Simulation summary

r2SCAN+U predicts that AcNiO3 (Pm-3m) has a compression modulus of 180 GPa.

r²SCAN gives Na6Hf2O7 (P-1) a volume of 12.9 Å³/atom.

r²SCAN gives Li5OsO6 (C2/m) a compression modulus of 94 GPa.

GGA-PBEsol predicts that Li2AlGaI8 (#5) (under uniaxial strain of +0.75% in the [001] direction) has a volume of 39.1 Å³/atom.